Computed values

PBE gives perovskite LiNiH₃ a calculated density of 3.33 g/cm³, a formation energy ΔEcp relative to the most competing phases of -62 meV/atom, an E_coh of 2.88 eV/atom and an electronic density of states at the Fermi level N(EF) of 0.14 per eV per atom.
r²SCAN+U gives SrNiF₆ [R3̄m, No. 166] a calculated density of 4.48 g/cm³.
r2SCAN gives RbScOsO₆ [P312, No. 149] a calculated density of 4.56 g/cm³ and an E_coh of 5.24 eV/atom.
r²SCAN+D4 gives CNI [R3m, No. 160] a calculated density of 3.27 g/cm³ and a formation energy ΔEcp relative to the most competing phases of 595 meV/atom.